- Hg4S2SeTe in P3m1: DFT-LDA volume of the unit cell 222.1 Å³, number of atoms in the cell 8
- BaAl2TiO6 in R-3: MACE-MPA-0 (machine-learned potential) volume of the unit cell (hexagonal axes) 419.0 Å³, number of atoms in the cell 30, volume per atom 13.97 Å³